DFT results

At the r²SCAN level, CsHSO4 [P21/m, monoclinic] shows a field gradient Vzz (Cs) of 2.58 ×10²¹ V/m², a field gradient's asymmetry (Cs) of 0.78, a quadrupole coupling size (Cs) of 0.214 MHz, a highest NQR line (Cs) of 0.043 MHz, a field gradient Vzz (H) of 0.44 ×10²¹ V/m² and a field gradient's asymmetry (H) of 0.75.
According to r²SCAN, Zr3Zn4Al2 [C2/m, monoclinic] has a nearest neighbours (Zn–Zn) of 2.46 Å, a nearest neighbours (Zn–Al) of 2.50 Å and a nearest neighbours (Zr–Zn) of 2.92 Å.
According to rev-vdW-DF2, InHO [P-1, triclinic] has a volume of 15.7 Å³ per atom.
According to r²SCAN, LaMnN2 [P1] has a cohesive energy of 5.30 eV/atom and a density of 6.19 g/cm³.
According to r²SCAN+rVV10, C6H14Cl6N2Pt [R-3m] has a nearest neighbours (N–H) of 1.03 Å, a nearest neighbours (H–C) of 1.09 Å and a nearest neighbours (Pt–Cl) of 2.33 Å.
At the PET-OMat-S (machine-learned potential) level, Ni7Ge2Si [I4/mmm, tetragonal] (remark: without LO-TO splitting) shows a highest zone-center phonon of 322 cm⁻¹.
At the r²SCAN level, Na7LiSr8Mn8H48 [Cm, monoclinic] shows a bulk modulus of 37 GPa.
According to r²SCAN, Zn2SnGeN4 [Pmn21, orthorhombic] (remark: signs depend on the cell's orientation) has an ions' part of the Pockels coefficient (r13) of -0.69 pm/V, an ions' part of the Pockels coefficient (r23) of -0.71 pm/V, an ions' part of the Pockels coefficient (r33) of 0.71 pm/V, an ions' part of the Pockels coefficient (r51) of -0.26 pm/V and an ions' part of the Pockels coefficient (r42) of -0.32 pm/V.
According to r²SCAN+rVV10 with HSE06 band edges, a cubic YZn(110) contact to zinc-blende boron nitride (110) (remark: this method failed a lab check: a barrier's change between two metals on one substrate) has an electron barrier of 2.75 eV and a hole barrier of 3.04 eV.
According to r²SCAN+rVV10, PtTe [R-3m, rhombohedral] has a resistivity times mean free path along worst axis of 33.1 ×10⁻¹⁶ Ω m².
At the HSE level, K2NbSi6O15 [P-1, triclinic] shows a sizes of the largest moments within atomic spheres (Nb) of 0.49 μB.
According to HSE06 with spin–orbit coupling, electrons in Ag2HgSI2 [Cmc21] has a Seebeck coefficient at 900 K (doping 1e+18 per cm³) of -470 μV/K, a Seebeck coefficient at 900 K (doping 1e+19 per cm³) of -276 μV/K and a Seebeck coefficient at 900 K (doping 1e+20 per cm³) of -110 μV/K.
At the r²SCAN+rVV10 with HSE06 band edges level, Fm-3m CoSi2(111) on Fm-3m NaH(100) (remark: this method failed a lab check: a barrier's change between two metals on one substrate) shows an electron barrier of 1.81 eV and a hole barrier of 3.09 eV.
At the r²SCAN with HSE06 band edges level, a F-for-Se substitution (FSe) in Cu3GaAl2Se6 [C2, monoclinic] (4c site (0.25, 0.38, 0.0), most favorable growth conditions for this defect) (remark: further charges may be stable) shows a formation energy with Fermi level at valence band top (charge +1) of 1.35 eV, a formation energy with Fermi level at valence band top (charge 0) of 2.49 eV and a formation energy with Fermi level at valence band top (charge -1) of 3.57 eV.
At the r²SCAN level, Sn2BiScSe2S3 [Cm, monoclinic] ((001) biaxial strain, ε = +2.4%) shows an electron effective mass of 0.22 electron masses.
According to HSEsol, the (0 1 0) face of BaMg2S3 [Immm, orthorhombic] (d_slab = 7.7 Å) has a surface electron affinity of 2.67 eV.
According to r²SCAN, Co2Ni5 [C2/c] has a mean Bader basin volume (Co) of 10.3 Å³ and a mean Bader basin volume (Ni) of 10.7 Å³.
According to r²SCAN+rVV10, C4H8Li2O8 [P-1, triclinic] has a rms displacement at 298 K (C, a) of 0.111 Å, a rms displacement at 298 K (C, b) of 0.115 Å, a rms displacement at 298 K (C, c) of 0.108 Å, a rms displacement at 298 K (O, a) of 0.127 Å, a rms displacement at 298 K (O, b) of 0.144 Å and a rms displacement at 298 K (O, c) of 0.131 Å.
According to HSE, a pair made of a P-for-Si substitution and a C-for-Si substitution (PSi–CSi) in beta-Si3N4 (remark: shallow levels aren't counted) has a highest stable charge of 1 e.
According to r²SCAN, Na6O(PO4)Cl [F-43m] has an electrons per atom (filled shells, P 3p) of 1.1, a band centre from the valence band top (filled shells, P 3p) of -5.71 eV, an electrons per atom (filled shells, O 2p) of 5.2, a band centre from the valence band top (filled shells, O 2p) of -2.66 eV, an electrons per atom (filled shells, Cl 3p) of 5.7 and a band centre from the valence band top (filled shells, Cl 3p) of -2.63 eV.
At the r²SCAN level, Sc9Ni5Ge8 [Immm, orthorhombic] shows a shear modulus of 61 GPa.
At the PET-OMat-S (machine-learned potential) level, BaSrMg2Zn4Ge4 [C2/m, monoclinic] shows a volume of 21.9 Å³ per atom.
According to r²SCAN, Rh3Ir [Cmmm, orthorhombic] has a states at Fermi level with spin-orbit coupling of 1.16 per eV per atom and a cohesive energy with spin-orbit coupling of 5.56 eV/atom.
According to r²SCAN with spin–orbit coupling, SrNiC2 [Amm2, orthorhombic] (remark: The undoped crystal's own electrons and holes change the coefficient by 10 μV/K or more up to 10¹⁹ per cm³ at 300 K, up to 10²⁰ at 600 K and up to 10²¹ at 900 K, and the second set's often at heavier doping and lower temperature too. Those values, of which some even have their sign reversed, hang on the gap, and on giving electrons and holes the same relaxation time. r2SCAN usually makes a gap too narrow. HSE06 gives these bands a gap of 0.51 eV) has a undoped conductivity over relaxation time (300 K) of 0.24 ×10¹⁸ per Ω m s, a undoped conductivity over relaxation time (600 K) of 2.2 ×10¹⁸ per Ω m s and a undoped conductivity over relaxation time (900 K) of 6.2 ×10¹⁸ per Ω m s.
According to r²SCAN with spin–orbit coupling, holes in the valence band of ilmenite CdTiO3 has a Seebeck coefficient at 300 K (doping 1e+18 per cm³) of 780 μV/K, a Seebeck coefficient at 300 K (doping 1e+19 per cm³) of 581 μV/K, a Seebeck coefficient at 300 K (doping 1e+20 per cm³) of 384 μV/K and a Seebeck coefficient at 300 K (doping 1e+21 per cm³) of 193 μV/K.
At the r²SCAN level, Dy4O5Se [P-3m1, trigonal] shows a volume of 15.2 Å³ per atom.
At the r²SCAN+rVV10 level, Ta3TeI7 [P63mc, hexagonal] shows an electron density of states mass of 1.2 m_e, an effective density of conduction states at 300 K of 3.4e+19 per cm³, a distance to the next conduction band of 0.24 eV, a hole mass of 8.9 m_e, a hole density of states mass of 14 m_e and an effective density of valence states at 300 K of 1.3e+21 per cm³.
According to r²SCAN, PdCu on top of 3C-SiC(100) has an interface energy of 0.39 J/m².
At the r²SCAN with HSE06 band edges level, the Au3Ca–amorphous alumina interface (remark: a learned potential made the glass; doubtful) shows a hole barrier of 4.49 eV.
According to r²SCAN+rVV10, Pt2IrO6 [C2/m, monoclinic] has a calculated layer band gap of 0.50 eV and a calculated layer least direct gap of 0.52 eV.
At the r²SCAN level, Sc6GeTe3S2 [C2, monoclinic] shows a density of 4.932 g/cm³, a mean distance to the nearest neighbour of 2.674 Å, a lattice constant a of 6.893 Å, a lattice constant b of 11.97 Å, a lattice constant c of 6.854 Å and a β of the conventional cell of 110.0 °.
According to HSE06 with spin–orbit coupling, electrons in Ba5SrTe6 [C2/m] has a Seebeck coefficient at 600 K (doping 1e+18 per cm³) of -572 μV/K, a Seebeck coefficient at 600 K (doping 1e+19 per cm³) of -375 μV/K, a Seebeck coefficient at 600 K (doping 1e+20 per cm³) of -186 μV/K and a Seebeck coefficient at 600 K (doping 1e+21 per cm³) of -53 μV/K.